Calculations on La4Bi2Te (space group I-42d) with r²SCAN+rVV10 yield a volume of the unit cell (28 atoms) of 927.9 Å³.
With HSE06, we obtain for EuIn2O4I (space group P4/mmm) a volume of the unit cell of 141.1 Å³ and a number of formula units Z of 1.